## monoclinic BiGaSe2 (C2/c)
PBEsol results
mean distance from the Se site to its 4 nearest neighbours: 2.641 Å